r2SCAN+rVV10 predicts that amorphous C (mass density 2.484 g cm⁻³) (remark: a learned potential made the glass) has a S_vib at room temperature of 0.624 k_B per atom and a zero-point energy of 166 meV per atom.